Task: estimate the r²SCAN result for BeGa2O4 (#122).
Answer: direction-averaged CLTE at 300 K (full QHA with r2SCAN) 2.6 ppm/°C and percentage of the positive CTE contribution offset by negative-Grüneisen modes at 300 K (r2SCAN) 27 %